First-principles data

According to r2SCAN, tetragonal Al5CuSe8 (P-42m, #111) (at T = 600 K) has a phonon thermal conductivity of 2.8 W/(m K), a phonon thermal conductivity of the isotopically pure crystal of 2.9 W/(m K), a lattice thermal conductivity at a crystallite size of 100 nm of 1.9 W/(m K), a lattice contribution to the thermal diffusivity of 1.7 mm²/s, a volumetric heat capacity at constant volume of 1.69 MJ/(m³ K) and a heat-capacity-weighted relative anharmonic linewidth (% of phonon frequency) of 2.7. According to r2SCAN, alpha-ZrSi (Pnma) (at 600 K) (remark: metallic, and in good metals electrons carry most of the heat; by r2SCAN, their part is 37 W/(m K) at 300 K; the lattice part leaves out scattering by electrons, so may be too high) has a lattice thermal conductivity along the a axis of 13 W/(m K), a phonon thermal conductivity along b of 16 W/(m K) and a lattice thermal conductivity along the c axis of 13 W/(m K). According to r2SCAN, tetragonal BeZn4S5 (I-4m2, #119) (at T = 600 K) has a phonon thermal conductivity of 8.3 W/(m K), a phonon thermal conductivity of the isotopically pure crystal of 8.5 W/(m K), a lattice thermal conductivity at a crystallite size of 100 nm of 4.2 W/(m K), a lattice contribution to the thermal diffusivity of 3.8 mm²/s, a volumetric heat capacity at constant volume of 2.16 MJ/(m³ K) and a heat-capacity-weighted relative anharmonic linewidth (% of phonon frequency) of 2.9. According to r2SCAN, monoclinic VAlO4 (C2/m, #12) (at T = 300 K) has a lattice thermal conductivity along the a axis of 14 W/(m K), a phonon thermal conductivity along b of 20 W/(m K) and a lattice thermal conductivity along the c axis of 11 W/(m K). According to r2SCAN+U, rhombohedral IrNiF6 (R-3, #148) (at T = 300 K) has a phonon thermal conductivity of 11 W/(m K), a phonon thermal conductivity of the isotopically pure crystal of 11 W/(m K), a lattice thermal conductivity at a crystallite size of 100 nm of 7.3 W/(m K), a lattice contribution to the thermal diffusivity of 3.8 mm²/s, a volumetric heat capacity at constant volume of 2.81 MJ/(m³ K) and a heat-capacity-weighted relative anharmonic linewidth (% of phonon frequency) of 2.6. At the r2SCAN level, BaAuO2 (C2/m) (at 300 K) shows a phonon thermal conductivity of 3.5 W/(m K), a phonon thermal conductivity of the isotopically pure crystal of 3.5 W/(m K), a lattice thermal conductivity at a crystallite size of 100 nm of 2.7 W/(m K), a lattice contribution to the thermal diffusivity of 1.8 mm²/s, a volumetric heat capacity at constant volume of 1.98 MJ/(m³ K) and a heat-capacity-weighted relative anharmonic linewidth (% of phonon frequency) of 3.2. At the r2SCAN level, MgTiF6 (R-3) (at 600 K) shows a lattice thermal conductivity along the a axis of 2.1 W/(m K), a phonon thermal conductivity along b of 2.1 W/(m K) and a lattice thermal conductivity along the c axis of 2.6 W/(m K). According to r2SCAN, orthorhombic CaO2 (Pna2_1, #33) (at T = 300 K) has a lattice thermal conductivity along the a axis of 8.0 W/(m K), a phonon thermal conductivity along b of 8.6 W/(m K) and a lattice thermal conductivity along the c axis of 7.0 W/(m K).